Calculated properties

At the DFT-r2SCAN level, nickeline (NiAs) (P63/mmc) (spin-orbit: if heavy) shows a phonon-limited resistivity at 300 K along the best direction in r2SCAN, with any correction for spin-orbit coupling of 14.54 μΩ cm, a ratio of the highest to the lowest resistivity by direction in r2SCAN, with any correction for spin-orbit coupling of 1.03, a phonon-limited resistivity at 77 K by Ziman's formula in r2SCAN, with any correction for spin-orbit coupling of 2.67 μΩ cm, a rise of the phonon-limited resistivity with temperature at 300 K in r2SCAN, with any correction for spin-orbit coupling of 0.354 % per K, a Drude lifetime of the electrons at 300 K in r2SCAN, with any correction for spin-orbit coupling of 7.6 fs and a plasma energy in r2SCAN, with any correction for spin-orbit coupling of 6.64 eV.
According to DFT-r2SCAN, ScBeSi (P63/mmc) (spin-orbit: if heavy) has a phonon-limited resistivity at 300 K along the best direction in r2SCAN, with any correction for spin-orbit coupling of 13.08 μΩ cm, a ratio of the highest to the lowest resistivity by direction in r2SCAN, with any correction for spin-orbit coupling of 1.36, a phonon-limited resistivity at 77 K by Ziman's formula in r2SCAN, with any correction for spin-orbit coupling of 0.92 μΩ cm, a rise of the phonon-limited resistivity with temperature at 300 K in r2SCAN, with any correction for spin-orbit coupling of 0.432 % per K, a Drude lifetime of the electrons at 300 K in r2SCAN, with any correction for spin-orbit coupling of 15.1 fs and a plasma energy in r2SCAN, with any correction for spin-orbit coupling of 4.75 eV.